Calculated properties

GFN1-xTB (tight binding) predicts that ordered W0.25Mo0.75Se2 (space group Pmm2) has a unit cell volume (12 atoms) of 236.8 Å³ and a volume per atom of 19.74 Å³. PBEsol predicts that intermetallic TiRhCu4 (space group F-43m) has a unit cell volume (24 atoms) of 295.9 Å³.